Simulation summary

α-lithium aluminium oxide [R-3m] | r²SCAN | E_above_hull: 0.0 meV atom⁻¹ | energy of cohesion: 5.68 eV atom⁻¹ | theoretical density: 3.42 g cm⁻³; vs experiment: density 3.41 g/cm³ (α)